Computed values

r2SCAN predicts that Ag3Sb4F24 (I-43d) has an average net Bader charge per Ag atom of 1.11 e, an average net Bader charge per Sb atom of 3.40 e and an average net Bader charge per F atom of -0.71 e.

r2SCAN+U gives paramontroseite vanadium dioxide (#62) an average net Bader charge per V atom of 2.20 e and an average net Bader charge per O atom of -1.10 e.

r2SCAN gives Cu1 Mg1 Pd14 (#38) an average net Bader charge per Mg atom of 1.62 e, an average net Bader charge per Pd atom of -0.12 e and an average net Bader charge per Cu atom of 0.13 e.

r2SCAN predicts that Co2RuInN (P4/mmm) has an average net Bader charge per Co atom of 0.38 e, an average net Bader charge per Ru atom of 0.01 e, an average net Bader charge per In atom of 0.52 e and an average net Bader charge per N atom of -1.29 e.

r2SCAN gives WFeNi2 (I4/mmm) an average net Bader charge per W atom of 0.59 e, an average net Bader charge per Fe atom of 0.18 e and an average net Bader charge per Ni atom of -0.39 e.

r2SCAN gives La1 O3 Rb3 (#74) an average net Bader charge per Rb atom of 0.79 e, an average net Bader charge per La atom of 1.97 e and an average net Bader charge per O atom of -1.44 e.

r2SCAN gives Ni5 Sb1 Sc12 (#71) an average net Bader charge per Sc atom of 1.13 e, an average net Bader charge per Ni atom of -2.26 e and an average net Bader charge per Sb atom of -2.22 e.

r2SCAN+rVV10 predicts that RbCl5 (Cm) has an average net Bader charge per Rb atom of 0.88 e and an average net Bader charge per Cl atom of -0.18 e.